Calculated properties

Sc2NiO5 (Pbcn) / r2SCAN+U / unit cell volume 324.8 Å³ / number of formula units Z 4
VTiSn2C4 (P3m1) / optPBE-vdW / unit cell volume 116.8 Å³ / number of formula units Z 1
AuCu3-type Sn3Y / DFT (PBEsol) / unit cell volume 99.72 Å³ / number of atoms in the cell 4
wurtzite gallium arsenide (P63mc) / DFT (LDA) / unit cell volume (Z = 2) 89.25 Å³
Te (Pm-3m) / DFT (PBEsol) / unit cell volume (1 atom) 30.98 Å³
Zr2ScBr2Cl5 (C2) / r2SCAN+rVV10 / unit cell volume 1028 Å³ / number of atoms in the cell 40
wurtzite cadmium telluride (P63mc) / r2SCAN+rVV10 / unit cell volume 138.6 Å³ / number of atoms in the cell 4
CrTaN2 (P-6) / DFT (PBE) / unit cell volume (12 atoms) 123.9 Å³
TiNi2Al (Fm-3m) / rVV10 / unit cell volume (16 atoms) 206.9 Å³
manganese diselenide (Cmmm) / DFT (PBEsol) / unit cell volume (12 atoms) 227.7 Å³
magnesium selenide (Cm) / DFT (PBEsol) / unit cell volume 313.7 Å³ / number of atoms in the cell 12
SrLu2O4 (Cmcm) / hybrid DFT (HSE06) / unit cell volume (28 atoms) 397.0 Å³
scheelite-type NaO4I (I41/a) / DFT (r2SCAN) (remark: doubtful) / unit cell volume (Z = 4) 330.7 Å³
La6GeTe3S2 (C2/m) / PET-OMat-S (machine-learned potential) / unit cell volume 733.7 Å³ / number of atoms in the cell 24
niobium germanium carbide MAX phase (P63/mmc) / DFT (PBEsol) / unit cell volume (8 atoms) 112.5 Å³
MgZn2-type Re2Y / DFT (r2SCAN) / unit cell volume 222.8 Å³ / number of formula units Z 4 / volume per atom 18.57 Å³
Sc3CuAl3Ge2 (P-62m) / DFT (r2SCAN) / unit cell volume (Z = 1) 154.4 Å³
HfNb2Te6 (P-31m) / rVV10 / unit cell volume (Z = 1) 259.4 Å³
GaNiSi2O6 (R3) / CHGNet 0.3.0 (machine-learned potential) / unit cell volume (hexagonal axes) 264.4 Å³ / number of formula units Z 3
InZnPS (R3m) / MACE-MPA-0+D3(BJ) (machine-learned potential) / unit cell volume (hexagonal axes) 272.9 Å³ / number of atoms in the cell 12
MgCa5Se6 (P-62m) / SG4 / unit cell volume (12 atoms) 359.6 Å³
In2B4SbAs5 (Cm) / DFT (r2SCAN) / unit cell volume 475.4 Å³ / number of atoms in the cell 24
CaB2ZrO6 (R-3c) / MACE-MPA-0 (machine-learned potential) / unit cell volume (hexagonal axes, 60 atoms) 712.4 Å³ / volume per atom 11.87 Å³
GeHCl3 (Pnma) / r2SCAN+rVV10 / unit cell volume (20 atoms) 476.6 Å³